{"compound": "lithium perrhenate", "space_group": "F-43m", "method": "r²SCAN", "bulk modulus B0 [GPa]": 23}